La3YS4 [Cmmm] by r2SCAN meta-GGA -> mean interband ε2 from 800 to 2500 nm 5.0